DFT results

r2SCAN+rVV10 gives CrTi3S8 (R-3m) (remark: the magnetic order is undecided) a magnetic moment of 0.00 μB/formula unit.

r2SCAN+rVV10 predicts that YCoC (P42/mmc) (remark: other calculations of this phase find no net moment) has a net moment of 1.13 μB/formula unit.

r²SCAN predicts that Ca2CuO3 (dicalcium cuprate) (Immm) (remark: in its own antiferromagnetic order) has a total magnetic moment per formula unit of 0.00 μB.

GGA-PBE gives KScTe2 (R-3m) a total magnetic moment per formula unit of 0.00 μ_B.